- La2CoSn intermetallic (space group R3m, No. 160): vdW-DF cell volume (hexagonal axes, Z = 3) 331.6 Å³
- LuSeO3F (space group P21/m, No. 11): LC-ωPBE volume of the unit cell 193.2 Å³, number of formula units Z 2
- Cd4N3 (space group I4/mmm): SevenNet-l3i5 (machine-learned potential) unit cell volume 217.3 Å³, number of formula units Z 2
- Zr2NiPt9 (space group P4/mmm): DFT-r2SCAN unit cell volume (12 atoms) 188.2 Å³, volume per atom 15.68 Å³
- ScZrZn4 intermetallic (space group Immm, No. 71): DFT-r2SCAN unit cell volume (12 atoms) 204.6 Å³
- AlB2-type scandium diboride: CHGNet 0.3.0 (machine-learned potential) unit cell volume 30.39 Å³, number of formula units Z 1
- La3Pd3Bi4 intermetallic (space group I-43d, No. 220): DFT-r2SCAN volume of the conventional unit cell (40 atoms) 1068 Å³
- In3AlGaAsSb4 (space group Cm, No. 8): DFT (LDA) conventional cell volume 600.1 Å³, number of formula units Z 2